compound & symmetry & functional & average net Bader charge per Ca atom [e] & average net Bader charge per Au atom [e] & average net Bader charge per In atom [e] \\
\hline
hexagonal Ca$_{3}$Au$_{2}$In$_{3}$ & P$\bar{6}$2m & r2SCAN meta-GGA & 1.38 & -1.38 & -0.46 \\